According to DFT (PBEsol), tetragonal Al₂EuGa₂ [No. 139] has a ħω_p (majority spin) of 2.2 eV, a plasma frequency of the minority-spin carriers of 3.0 eV, a density of states at the Fermi energy in the minority spin channel of 0.15 per eV per atom and an electron-phonon mass enhancement parameter λ of minority-spin carriers of 0.36.

According to DFT (PBEsol), trigonal CsF₆HgRb [No. 156] has a lowest ω_opt(Γ) (< 0 if imaginary) of -31.03 cm-1.

At the r2SCAN+rVV10 shifted to the HSE06 gap level, orthorhombic Cs₂InLiP₂ [No. 72] shows a refractive index n along [100] at λ = 589 nm of 2.93, a refractive index along the b axis at 589 nm of 2.78 and a n (E ∥ c, λ = 589 nm) of 3.08.

At the r2SCAN+U level, hexagonal C₄Ce₂FNa₃O₁₂ [No. 194] shows a nearest-neighbour bond length d(C–O) of 1.28 Å, a nearest-neighbour bond length d(Na–O) of 2.36 Å and a nearest-neighbour bond length d(Ce–F) of 2.38 Å.

At the DFT (r2SCAN) level, monoclinic Ag₄SSe₂ [No. 12] shows a nearest-neighbour Se–Se distance of 2.49 Å and a nearest-neighbour bond length d(Ag–S) of 2.53 Å.

According to r2SCAN+rVV10, orthorhombic CuPaTe₃Tl [No. 63] has a formation energy from the elements of -0.69 eV atom⁻¹.

At the r2SCAN with HSE06 band edges level, a native zinc interstitial (Znᵢ) in O₄SiZn₂ phase III (in the growth limit that most favours this defect) (remark: further charges may be stable) shows a formation energy at the VBM for charge state +2 of -5.32 eV.

At the r2SCAN+SOC level, monoclinic C₆H₁₀CdCl₄N₂ [No. 14] shows a valence-band spin splitting of 0.00 meV, a valence-band spin-splitting coefficient α of 0.00 eV Å, a spin splitting Δ_CB of 0.00 meV and a spin-splitting coefficient α for conduction electrons of 0.00 eV Å.

According to DFT (r2SCAN), trigonal Cs₂O₈P₂Sn [No. 147] has an occupation n_3p per P atom of 1.1, a band center ε_3p − E_VBM of occupied P states of -4.79 eV, an occupation n_2p per O atom of 5.1 and a band center ε_2p − E_VBM of occupied O states of -2.43 eV.

According to r2SCAN+rVV10 with HSE06 band edges, 1L InSe supported on NbSe₂ (remark: this method failed a lab check: a barrier's change between two contacts, against spectra) has an n-type Schottky barrier height of 1.53 eV and a p-type Schottky barrier height of 0.883 eV.

According to DFT (r2SCAN), K3HoSi3O9 [Pmn21] has an n-type DOS effective mass of 0.62 m_e, an effective density of states in the conduction band at 300 K of 1.2e+19 per cm³, an energy distance from the lowest conduction band to the next of 0.43 eV, a hole mass of 8.8 m_e, a valence-band density-of-states effective mass of 8.5 m_e and an effective density of states at the valence band edge at 300 K of 6.2e+20 per cm³.

According to hybrid DFT (HSE06), the (110) surface of HgF2 [Fm-3m] (ending in half a plane of HgF2 over HgF2, from the bulk band edges) has a surface electron affinity χ of 5.85 eV.

According to MEAM (force field), Pt3Al [Pm-3m] has a volume of 14.5 Å³/atom.

At the DFT (r2SCAN) level, Sb-121 Moessbauer spectrometry of tetragonal MnNi₁₂Sb₃ [No. 123] shows an average Mössbauer isomer shift (IS) referenced to InSb of 3.01 mm/s.

At the DFT (r2SCAN) level, monoclinic Ga₂Sc₃Zn₄ [No. 12] shows a shear elastic modulus of 66.1 GPa, an E-modulus of 159 GPa, a Poisson's coefficient ν of 0.20, a crystal density of 5.75 g cm⁻³, a bulk modulus of 87.5 GPa and a universal elastic anisotropy index of 0.26.

According to DFT (r2SCAN), rhombohedral BiPd₆Se [No. 166] has an average Bader volume of Pd of 16.1 Å^3, an average Bader volume of Bi of 19.1 Å^3 and an average Bader volume of Se of 16.9 Å^3.

At the DFT (r2SCAN) level, triclinic AsF₇Sr [No. 2] shows an energy above the hull (EAH) of 0.0 meV atom⁻¹, a cohesive energy of 4.19 eV atom⁻¹ and a crystal density of 3.94 g cm⁻³.

At the WC level, a neutral barium vacancy (V(Ba)) in hexagonal As₂BaHf [No. 194] (32 atoms/cell) shows a density of states N(E) averaged over approximately E_F ± 0.4 eV of 0.269 states/eV per atom.

At the r2SCAN+rVV10 level, cubic Na₃PSe₄ shows a formation energy from the elements of -0.90 eV atom⁻¹.

At the DFT (r2SCAN) level, monoclinic Cl₈Na₂Sc₃ [No. 8] shows a m_e* of 9.50 m_e.

At the DFT (r2SCAN) level, rhombohedral CdCl₁₂Cs₄In₂ [No. 166] (remark: doubtful) shows a hole eff. mass (directional harmonic avg.) of 1.800 m_e.

According to DFT (r2SCAN), tetragonal GaLiSe₂ [No. 115] (remark: doubtful) has a hole eff. mass (directional harmonic avg.) of 0.526 m_e.

At the DFT (r2SCAN) level, Pd8Sn2Sb [C2/m] shows a volume of 16.7 Å³/atom.

At the EAM (force field) level, cubic AlCoCu [No. 216] shows a B_0 of 113 GPa.